Calculated properties

Task: estimate the r2SCAN result for Mg₂Pd₃Si in R3̄m, #166.
Answer: L* 83, a* coordinate in CIELAB color space 0.00, colour coordinate b* 7 and metric chroma C*ab 7

Q: What does r2SCAN give for KLiBeH4 in P21/m?
A: The density of states effective mass for electrons is 2.9 m_0, the Nc at 300 K is 1.2e+20 cm⁻³, the energy of the next conduction band above the lowest one is 0.28 eV, the effective mass of a hole (m*h) is 2.7 m_0, the valence band DOS mass is 9.3 m_0 and the 300 K effective density of valence-band states NV is 7.1e+20 cm⁻³.

Q: What does r²SCAN+U+rVV10 give for 2H-barium nickelate?
A: The density ρ is 6.23 g/cm^3 and the energy relative to competing phases is -72 meV per atom.

Q: What does r2SCAN give for CuZr₂N₃ in Immm, #71?
A: The magnetization M is 0.00 μ_B/atom.

Q: What does r²SCAN+rVV10 give for La₂YScSe₆ in P2₁/c, #14?
A: The bulk modulus B is 64 GPa.

Q: What does r²SCAN+U give for Ti8O13 in R-3?
A: The cell volume per atom is 12.1 Å^3/atom.

Q: What does r²SCAN with HSE06 band edges give for Ti3Ir on SiGe(110) (remark: this method failed its lab check)?
A: The n-type barrier height is 0.59 eV and the p-type barrier height is 0.45 eV.

Task: estimate the r2SCAN result for a neutral O interstitial in RbAgSiF6 in P312 (27-atom cell).
Answer: net magnetic moment of the simulation cell (spin only) 2 Bohr magnetons

Task: estimate the r²SCAN+rVV10 with HSE06 band edges result for Te on Sb's site in YSbS3 in P21/m (remark: further charges may be stable).
Answer: PL band width W(300 K) for hole capture by the -1 state 0.34 eV

Task: estimate the HSE06 result for a defect pair of Si-site Hf and Si-site As in alpha-quartz silica (remark: As_Si–Hf_Si(-1) has rearranged away from the named sites; the host may rearrange around As_Si–Hf_Si(-1)).
Answer: pairing energy (isolated defects minus complex) for EF at the CBM 1.16 eV

Q: What does PBEsol give for La₄ThSb₅ in I4/m, #87?
A: The bulk modulus B is 64 GPa.

Q: What does r²SCAN + spin-orbit coupling give for Ba₂BiInS₅ in Cmc2₁, #36?
A: The ni at 900 K is 5.7e+15 cm⁻³.

Q: What does HSE06 give for the (1 0 0) surface of BaNb₈O₁₄ in Pbam, #55 (top layer 3 O, then O, from the bulk band edges)?
A: The CBM depth below vacuum is 5.22 eV.

Task: estimate the PBEsol result for SrCuP in P6̄m2, #187.
Answer: cell volume per atom 20.1 Å^3/atom

Task: estimate the PBEsol+SOC result for Hf₃RuCd₂ in P4/mmm, #123.
Answer: near-Fermi-level density of states (DOS, window half-width ≈ 0.2 eV) 0.728 states/eV per atom

Task: estimate the r2SCAN result for Cd₃UO₆ in R3̄, #148.
Answer: valence-band separation Ev1 − Ev2 0.00 eV